First-principles data

formula  space group  system  method  result
tetragonal CuO₂Sr  -  ε_biax = -1.2% in the (100) plane  PBEsol+DMFT  largest local d moment surviving at long times in the paramagnet 0.153 μB; maximum equal-time d-shell moment 0.749 μB; quasiparticle mass renormalization 1.566
C₃HfSi₂  No. 44  -  HSE06 hybrid DFT  volume per atom 12.0 Å³/atom
Ca₃InSn₃  No. 44  -  r2SCAN+rVV10  magnetic moment per atom 0.00 μ_B/atom
Nb₃O₆Ti  No. 148  gap: HSE06, wavelength: 589, thickness: 500  r2SCAN meta-GGA  calculated EP at the smallest direct gap 0.14 eV